r²SCAN+DMFT at 600 K with a fixed double counting run on AcNiGa3 [I4mm] finished: magnetic-ion character at the poorer band edge in DMFT, set to 0 if gapless or if a wide band determines the gap = 0.00 %, electronic heat capacity coefficient by DMFT = 5.55 mJ/(mol K²)